Computed values

formula	space group	method	result
monoclinic As<sub>2</sub>CsGaZn	C2/m, #12	r²SCAN+rVV10	average Bader charge of Cs 0.75 e; average Bader charge of Zn 0.55 e; average Bader charge of Ga 0.68 e; average Bader charge of As -0.99 e
K3NaRe2O9	P63/mmc	r2SCAN	average Bader charge of K 0.88 e; average Bader charge of Na 0.89 e; average Bader charge of Re 3.06 e; average Bader charge of O -1.07 e
BaZr4Te8	R-3m	r²SCAN+rVV10	average Bader charge of Ba 1.43 e; average Bader charge of Zr 1.72 e; average Bader charge of Te -1.04 e
tetragonal Au<sub>4</sub>Ga<sub>3</sub>La<sub>2</sub>Si	P-4m2, #115	r2SCAN	average Bader charge of La 1.64 e; average Bader charge of Au -1.14 e; average Bader charge of Ga 0.33 e; average Bader charge of Si 0.30 e
tetragonal Mn<sub>2</sub>RhRu	P4/mmm, #123	r2SCAN	average Bader charge of Mn 0.76 e; average Bader charge of Ru -0.68 e; average Bader charge of Rh -0.83 e
Mo2Al8Si	C2/m	r2SCAN	average Bader charge of Mo -2.59 e; average Bader charge of Al 0.72 e; average Bader charge of Si -0.59 e
K3NaZr2O6	C2/m	r2SCAN	average Bader charge of K 0.82 e; average Bader charge of Na 0.86 e; average Bader charge of Zr 2.60 e; average Bader charge of O -1.42 e
triclinic Ba<sub>10</sub>Bi<sub>9</sub>O<sub>30</sub>Y	P-1, #2	r2SCAN	average Bader charge of Ba 1.60 e; average Bader charge of Y 2.22 e; average Bader charge of Bi 2.29 e; average Bader charge of O -1.29 e
K4LiRh3O8	R-3m	r2SCAN	average Bader charge of K 0.82 e; average Bader charge of Li 0.91 e; average Bader charge of Rh 1.46 e; average Bader charge of O -1.07 e
Ca2CuAu6	P-3m1	r2SCAN	average Bader charge of Ca 1.47 e; average Bader charge of Cu 0.20 e; average Bader charge of Au -0.52 e
MoO3Cl	P1	r²SCAN+rVV10	average Bader charge of Mo 2.81 e; average Bader charge of O -0.94 e; average Bader charge of Cl 0.00 e
trigonal Cu<sub>6</sub>GaY<sub>2</sub>	P-3m1, #164	r2SCAN	average Bader charge of Y 1.67 e; average Bader charge of Cu -0.48 e; average Bader charge of Ga -0.48 e
monoclinic Au<sub>4</sub>Hf<sub>2</sub>Pd<sub>3</sub>	C2/m, #12	r2SCAN	average Bader charge of Hf 1.91 e; average Bader charge of Pd -0.45 e; average Bader charge of Au -0.62 e
Zr3Fe8Ir	R3m	r2SCAN	average Bader charge of Zr 1.45 e; average Bader charge of Fe -0.38 e; average Bader charge of Ir -1.34 e
monoclinic C<sub>13</sub>H<sub>18</sub>BrClO<sub>3</sub>	P2<sub>1</sub>, #4	r²SCAN+rVV10	average Bader charge of C 0.24 e; average Bader charge of H 0.05 e; average Bader charge of O -1.16 e; average Bader charge of Br -0.19 e; average Bader charge of Cl -0.33 e
Sr3Pd2Au9	Immm	r2SCAN	average Bader charge of Sr 1.47 e; average Bader charge of Pd -0.15 e; average Bader charge of Au -0.46 e